r²SCAN+rVV10 gives Ag6BiO8(CO3) (R3m, rhombohedral) a unit cell volume (hexagonal axes, 57 atoms) of 740.4 Å³.
r²SCAN predicts that ScNiSi3 (Cmmm) has a unit cell volume of 301.4 Å³ and a number of atoms in the cell of 20.
GGA-PBE predicts that AgSnF8 (Cm) has a unit cell volume of 732.8 Å³, a number of atoms in the cell of 40 and a volume per atom of 18.32 Å³.
GGA-PBE gives ordered Zr0.5Hf0.5O2 (Pmc2_1, orthorhombic) a unit cell volume (12 atoms) of 144.1 Å³ and a volume per atom of 12.01 Å³.